DFT results

We ran DFT (r2SCAN) on Y₄GeO₈ (C2/m) and found that its unit cell volume is 364.0 Å³, its number of atoms in the cell is 26 and its volume per atom is 14.00 Å³.

We ran DFT (PBEsol) on Ga₂S₂Se (Imm2) and found that its unit cell volume is 221.2 Å³ and its number of formula units Z is 2.

When Ba2Hf7O16 (R-3) is calculated with DFT (r2SCAN), the unit cell volume (hexagonal axes, 75 atoms) is 969.8 Å³.

When SnCGeSi5 (Pmm2) is calculated with HISS, the unit cell volume (8 atoms) is 150.3 Å³ and the volume per atom is 18.79 Å³.

When wurtzite mercury selenide is calculated with r²SCAN+rVV10, the unit cell volume (4 atoms) is 116.1 Å³.

We ran BLYP on CoPtPd2Si4 (Pm) and found that its unit cell volume (8 atoms) is 122.6 Å³.

We ran GFN1-xTB (tight binding) on Ti₅C₄ (I4/m) and found that its unit cell volume (Z = 2) is 195.1 Å³.

When ZrLaGe (P4/nmm) is calculated with PET-OMat-S (machine-learned potential), the unit cell volume (6 atoms) is 155.2 Å³.

We ran MACE-MPA-0 (machine-learned potential) on GaIr₃V₂ (P4/mmm) and found that its unit cell volume (Z = 1) is 84.15 Å³.

When Ag2FeAlO4 (P-3m1) is calculated with r²SCAN+U, the unit cell volume is 93.68 Å³, the number of atoms in the cell is 8 and the volume per atom is 11.71 Å³.

When CoHfSi (Pnma) is calculated with PET-OMAD-S (machine-learned potential), the unit cell volume is 168.7 Å³ and the number of atoms in the cell is 12.

When L12 Pt₃Ti is calculated with SevenNet-0 (machine-learned potential), the unit cell volume is 61.77 Å³ and the number of formula units Z is 1.

When beta-molybdenum monoboride (Cmcm) is calculated with rev-vdW-DF2, the unit cell volume (Z = 4) is 82.65 Å³ and the volume per atom is 10.33 Å³.

We ran DFT (r2SCAN) on β-quartz silica and found that its unit cell volume (9 atoms) is 122.8 Å³.

When Au₃Sr₂BaO₆ (C2/m) is calculated with HSE03, the unit cell volume is 506.3 Å³ and the number of atoms in the cell is 24.

When Mo₃W₂ (Fmmm) is calculated with DFT (PBEsol), the unit cell volume is 310.1 Å³ and the number of formula units Z is 4.

When Ca₈Sb₄H₂IBr (I422) is calculated with DFT (r2SCAN), the unit cell volume (Z = 2) is 1024 Å³.

When MoTi₂HfSi₄ (Pmmm) is calculated with DFT (PBE), the unit cell volume (8 atoms) is 122.8 Å³.

We ran PBE+D3(BJ) on TiNbS₄ (P6̄m2) and found that its unit cell volume (Z = 1) is 110.8 Å³.

We ran Tersoff (force field) on SiGe (P3m1) and found that its unit cell volume is 170.2 Å³ and its number of formula units Z is 4.

When CuPd₂ (P6₃/mmc) is calculated with PET-OMAD-S (machine-learned potential), the unit cell volume (6 atoms) is 81.69 Å³ and the volume per atom is 13.61 Å³.

We ran DFT (r2SCAN) on Zn₆NbZr (P4/mmm) and found that its unit cell volume (8 atoms) is 124.9 Å³ and its volume per atom is 15.61 Å³.

When Rh₂Na₄As₄H (P4/mnc) is calculated with r²SCAN+rVV10, the unit cell volume (Z = 2) is 371.6 Å³ and the volume per atom is 16.89 Å³.

When CsSrNbS4 (P21/m) is calculated with r²SCAN+rVV10, the unit cell volume is 433.3 Å³ and the number of atoms in the cell is 14.